r²SCAN run on C4 Cs1 In1 [P6/mmm] finished: unit cell volume = 258.5 Å³, number of atoms in the cell = 12, volume per atom = 21.54 Å³
r²SCAN+D3(BJ) run on WMoS2Se2 [Cm] finished: volume of the conventional unit cell (24 atoms) = 461.9 Å³
HSE06 run on As4 Be1 Ge2 Mg1 [I4̄2m] finished: conventional cell volume = 352.6 Å³, number of formula units Z = 2
r²SCAN run on Cs1 Lu1 O2 [R3] finished: conventional cell volume (hexagonal axes) = 917.6 Å³, number of formula units Z = 9
HSE12 run on Nb2TaAu2 [Fmmm] finished: unit-cell volume (20 atoms) = 350.2 Å³, volume per atom = 17.51 Å³
r²SCAN+rVV10 run on C16H28N6O18P4Zn2 [P-1] finished: conventional cell volume (74 atoms) = 679.3 Å³
PBEsol run on Nb1 Sb2 Ta1 [Imm2] finished: unit-cell volume = 167.4 Å³, number of formula units Z = 2
PET-MAD-S 1.6 (machine-learned potential) run on As3 In7 P4 [Cm] finished: volume of the unit cell = 751.4 Å³, number of formula units Z = 2, volume per atom = 26.84 Å³